* Cr2S2Se2Zn [F-43m]: DFT-r2SCAN highest phonon frequency 369 cm-1, mean phonon frequency 212 cm-1, Debye temperature of the mean phonon frequency 408 K, widest phonon gap 12 cm-1, zero point energy 39.5 meV/atom, isochoric specific heat at 298 K 0.405 J/(g K)